DFT results

compound	symmetry	method	remark	result
Pb1 Se3 Sr2	#71	r2SCAN+rVV10	-	total spin moment 0.00 μB per formula unit
Hf1 Ni1 Si1	#62	r²SCAN	-	total spin moment 0.00 μB per formula unit
Al5 Ni1	#140	r²SCAN	-	net magnetic moment 0.00 μB per formula unit
YHf2B6	P6/mmm	GGA-PBEsol	-	net moment 0.00 μB/formula unit
LiNi2Cu3	R-3m	r2SCAN+rVV10	the magnetic order is undecided	total magnetic moment 0.00 μB/formula unit
WO3	P63cm	HSEsol	-	total spin moment 0.00 μB per formula unit
Au3 Mn2 Pd1	#65	r²SCAN	-	magnetic moment 0.00 μB per formula unit
Ag1 La1 O6 Ti2	#155	r²SCAN	-	magnetic moment per formula unit 0.00 μB